Simulation summary

r²SCAN+U gives NiCrF6 [R-3] a net magnetic moment of 0.00 μB per formula unit.
r2SCAN meta-GGA predicts that WTeO5 [Pc] has a net magnetic moment of 0.00 μB per formula unit.
PBEsol+SOC predicts that FeCo3 [P4/mmm] has a total spin moment of 7.75 μB/formula unit.
r2SCAN meta-GGA gives Nb2CuAl3 [R-3m] a total magnetic moment of 0.00 μB per formula unit.
r²SCAN+rVV10 predicts that Y5Si2Te2 [Cmce] has a magnetic moment of 1.82 μB per formula unit.
r²SCAN+rVV10 gives C20H16FeN6O10 [P-1] a total spin moment of 4.00 μB per formula unit.
r²SCAN+rVV10 gives Ni3In2Bi5 [C2/m] a magnetic moment of 0.00 μB per formula unit.
DFT (PBE) predicts that MoCo2Al [Fm-3m] has a total magnetic moment of 2.74 μB per formula unit.
r2SCAN meta-GGA gives Ni3Cu2 [I4/mmm] (remark: the magnetic order is undecided) a net magnetic moment of 2.09 μB/formula unit.
HSE06 hybrid DFT predicts that CuGaSeS [Cc] has a net magnetic moment of 0.00 μB/formula unit.
r2SCAN meta-GGA predicts that Ca2FeO3 [Immm] (remark: not the ground state) has a net magnetic moment of 0.00 μB/formula unit.
HSE06 hybrid DFT predicts that Ag2FePbS4 [Fmm2] has a magnetic moment of 0.00 μB/formula unit.
r²SCAN+rVV10 predicts that TlAg6Te4 [I4/mmm] has a total magnetic moment of 0.00 μB/formula unit.
r²SCAN+rVV10 gives ZnInAlSe4 [I-4] a total spin moment per formula unit of 0.00 μB.
r2SCAN meta-GGA predicts that CrAl8 [I4/mmm] has a net magnetic moment of 3.10 μB per formula unit.
r2SCAN meta-GGA predicts that Rh2Si [Pnma] has a magnetic moment per formula unit of 0.00 μB.
SCAN+rVV10 gives CaCrMnP2 [I-4m2] (remark: other calculations of this phase find no net moment) a magnetic moment per formula unit of 3.71 μB.
r2SCAN meta-GGA predicts that NaSbBr3F [P-1] has a magnetic moment of 0.00 μB/formula unit.
HSE06 hybrid DFT gives Rb3OCl [I4/mcm] a net magnetic moment of 0.00 μB per formula unit.
r2SCAN meta-GGA gives Ag2RuOsO6 [Imma] a total spin moment of 0.07 μB per formula unit.
r²SCAN+U predicts that SrMn6O11 [Cmc21] has a total magnetic moment of 0.00 μB/formula unit.
MS-B86bl predicts that Cr8InGa [P4/m] has a total spin moment per formula unit of 0.01 μB.
PBE+U predicts that Na2Cr3GaO8 [C2/c] (remark: another spin order may be lower) has a net moment of 7.0 μB/formula unit.
DFT (PBEsol) gives Fe3SiO [Cmcm] (remark: another spin order may be lower) a total spin moment of 5.79 μB per formula unit.